First-principles data

| compound | symmetry | case | functional | result |
|---|---|---|---|---|
| La2MnPt3Si4 | P-4m2 | - | DFT-r2SCAN | unscreened plasma frequency 3.04 eV; root-mean-square Fermi velocity 4.01 ×10⁵ m/s; bulk resistivity × electron mean free path 23.6 ×10⁻¹⁶ Ω m²; smallest principal plasma frequency 1.96 eV; maximum Drude plasma frequency 3.46 eV; ρλ along the most favorable axis 18.7 ×10⁻¹⁶ Ω m² |
| HfSiO4 | I41/amd | Zr on Si's site, in the growth that favours it most | r2SCAN with HSE06 band edges | defect formation energy E^f for a mid-gap Fermi level 2.98 eV |
| BaPbAlSbO6 | F-43m | - | DFT-r2SCAN | r2SCAN electronic dielectric constant 4.76 |
| Ta5Mo | Cmmm | - | DFT-HSE06 | density of electronic states g(E) within roughly 0.2 eV on either side of the Fermi level 0.874 states/eV per atom |
| Sr2Pd3AuSi4 | P-4m2 | - | DFT-r2SCAN | unscreened plasma frequency 4.76 eV; root-mean-square Fermi velocity 5.71 ×10⁵ m/s; bulk resistivity × electron mean free path 13.6 ×10⁻¹⁶ Ω m²; smallest principal plasma frequency 4.65 eV; maximum Drude plasma frequency 4.82 eV; ρλ along the most favorable axis 12.7 ×10⁻¹⁶ Ω m² |
| RbIn2TaBr8 | P2/m | - | r2SCAN+rVV10 | minimum tantalum–bromine bond distance d_min 2.50 Å; minimum indium–bromine bond distance d_min 2.96 Å; minimum rubidium–bromine bond distance d_min 3.47 Å |
| LaCN2F | Cmcm | - | DFT (LDA) | theoretical E_g 2.6 eV |
| YAg3Ga | Pmmn | - | DFT-r2SCAN | cell volume per atom 20 Å3/atom |